HSE06 hybrid DFT predicts that a (10-1)-oriented surface of Ba2SnTe2Se2 [P2_1/m, No. 11] (top layer Ba, then Te, from the bulk band edges) has a surface IP of 4.45 eV.
r2SCAN meta-GGA predicts that a (100)-oriented surface of RbHfF5 [Cmce, No. 64] has a surface IP of 7.26 eV.
r2SCAN meta-GGA predicts that a (101)-oriented surface of TlBaVO4 [Pnma, No. 62] (top layer 2 O, then Tl, from the bulk band edges) has a surface IP of 6.04 eV.
HSE06 hybrid DFT gives a (101)-oriented surface of Hf2Pt2InSb [I-42d, No. 122] (top layer Pt, then HfSb, from the bulk band edges) a surface IP of 4.54 eV.
HSE06 hybrid DFT predicts that the (210) surface of MgHg3Se4 [P-43m] (ending in Hg (out of MgHg) over half a plane of Se, half a plane of Hg and 2 Se, from the bulk band edges) has a surface IP of 5.89 eV.
HSE06 hybrid DFT predicts that a (01-12)-oriented surface of skutterudite Rh2Ge3Se3 (top layer Se, then 2 Ge, from the bulk band edges) has a surface IP of 4.91 eV.
r2SCAN meta-GGA gives a (110)-oriented surface of ordered Mg0.75Hg0.25S [P-43m, No. 215] (top layer Mg2S2, then MgHgS2, from the bulk band edges) a surface IP of 6.43 eV.
HSE06 hybrid DFT predicts that a (230)-oriented surface of orthorhombic Cu2ZnSiS4 (top layer half a plane of Cu2ZnSiS4, then Cu2ZnSiS4, from the bulk band edges) has a surface IP of 5.81 eV.
MS0 gives a two-dimensional crystal of AuPS2 (remark: doubtful) an IP of 5.02 eV.
r2SCAN meta-GGA gives a (100)-oriented surface of Ba2PbO3 [P2_1/c, No. 14] a surface IP of 3.34 eV.
r2SCAN meta-GGA predicts that a (111)-oriented surface of wallisite (TlPbCuAs2S5) has a surface IP of 4.88 eV.
GGA-PBEsol predicts that a (100)-oriented surface of NaAlI4 [I-4, No. 82] (17.8 Å thick) has a surface IP of 6.48 eV.